Simulation summary

According to r²SCAN+rVV10, a-HZO (Hf:Zr = 65:35) (remark: a learned potential made the glass; this method failed its lab check; its conductivities tend to be low) has an Allen–Feldman thermal conductivity κ_AF at T = 100 K of 0.423 W m⁻¹ K⁻¹, an Allen–Feldman thermal conductivity κ_AF at T = 150 K of 0.590 W m⁻¹ K⁻¹, an Allen–Feldman thermal conductivity κ_AF at T = 200 K of 0.717 W m⁻¹ K⁻¹, an Allen–Feldman thermal conductivity κ_AF at T = 250 K of 0.808 W m⁻¹ K⁻¹, an Allen–Feldman thermal conductivity κ_AF at T = 400 K of 0.955 W m⁻¹ K⁻¹ and an Allen–Feldman thermal conductivity κ_AF at T = 500 K of 1.00 W m⁻¹ K⁻¹.
At the rVV10 level, F5 N2 P1 (P1, triclinic) (at 3 GPa) (remark: doubtful) shows a volume of 13.1 Å³/atom.
According to DFT-r2SCAN, Ba3 Be1 N2 O1 (P4/mmm, tetragonal) (remark: without LO-TO splitting) has a highest Γ-point phonon frequency of 1197 cm^-1.
According to DFT (LDA), osbornite (TiN) (+1.5% biaxial strain in the (001) plane, other dimensions held) has a DOS within ~0.2 eV of E_F of 0.409 states/eV per atom, an average band velocity magnitude at E_F of 7.160 10⁵ m/s, an isotropically averaged Drude plasma energy of 7.794 eV, an ab-plane unscreened plasma frequency of 7.741 eV, a bare c-axis plasma frequency ω_p,c of 7.900 eV and a ρ × λ (directional average) of 6.010 10⁻¹⁶ Ω m². Experiment gives unstrained TiN (Fm-3m) a plasma energy of 7 eV.
At the DFT-r2SCAN level, S4 Sb2 Yb1 (Pnma, orthorhombic) shows an average QTAIM atomic volume of Yb of 15.2 Å3, an average QTAIM atomic volume of Sb of 23.7 Å3 and an average QTAIM atomic volume of S of 26.7 Å3.
At the DFT-r2SCAN level, Al2 Mn1 Ni3 (P-3m1, trigonal) shows a 400–700 nm absorption cross section per volume of a sphere in water in the small-particle limit of 20 μm²/μm³ and a 700–1350 nm absorption cross section per volume of a sphere in water in the small-particle limit of 6.4 μm²/μm³.
At the DFT-r2SCAN level, In5 Mg1 (C2/m, monoclinic) shows an average QTAIM atomic volume of Mg of 9.2 Å3 and an average QTAIM atomic volume of In of 28.3 Å3.
At the r²SCAN+rVV10 level, C4H6Cl4N2Te (P-1) shows a C45 of 0.4 GPa, a C46 of 0.4 GPa and a C56 of -0.6 GPa.
According to DFT-PBEsol, Au1 Ba1 Sr1 Zn1 (R3m, rhombohedral) has a formation energy per atom of -0.44 eV atom⁻¹.
According to DFT-HSE06, ordered BaZnSe1.5S0.5 (Pm, monoclinic) has a unit-cell parameter a of 7.190 Å, a unit-cell parameter b of 5.328 Å, a c of 7.245 Å, a ρ of 4.039 g/cm^3 and an average nearest-neighbour interatomic distance of 2.622 Å.
At the r²SCAN+rVV10 level, ordered Mg0.2Cd0.8Te (I-4m2, tetragonal) shows a V_zz(Mg) of 0.143 ×10²¹ V/m², a η of the EFG at Mg of 0.00, a Mg quadrupolar coupling magnitude of 0.690 MHz and a maximum magnesium nuclear quadrupole resonance (NQR) frequency of 0.207 MHz.
According to DFT-r2SCAN, Ga5 Pd2 Y1 (Immm, orthorhombic) has an unscreened Drude plasma energy of 5.26 eV, a lowest bare plasma energy over all polarisations of 4.94 eV, a lowest plasmon frequency of 14.13 eV, a plasmonic FOM (−Re ε/Im ε) at 633 nm of 0.09, a solar absorptivity of the opaque material of 36 % and a visible light transmittance of a 10 nm film of 15 %.
According to r²SCAN + SOC, Sr(AsF6)(BF4) (Pnma) has a spin-splitting energy ΔE (VB) of 0.00 meV, a k-linear spin-splitting coefficient of the valence band of 0.00 eV Å, a conduction-band spin splitting Δ_c of 0.00 meV and a spin-splitting coefficient α_CB of 0.00 eV Å.
According to r²SCAN+rVV10, Cu(HSeO3)2·2H2O (P21/c, monoclinic) has a K/G of 1.78, a speed of longitudinal sound waves of 4.03 km/s, a shear-wave speed c_s of 2.28 km/s, a mean sound velocity v_m of 2.54 km/s, a Debye temp. of 350 K and a κ_ph,min of 1.0 W m⁻¹ K⁻¹.
According to r²SCAN+rVV10, MgCd3S4 (P-43m) has a shear modulus of 17 GPa and an E-modulus of 47 GPa.
At the PBEsol+DMFT level, Ag1 Cu2 Ru3 (P3m1, trigonal) shows a long-time d-shell moment in the paramagnet (maximum over sites) of 0.384 μB, a max. instantaneous d moment of 1.612 μB and a quasiparticle mass renormalisation of 1.300.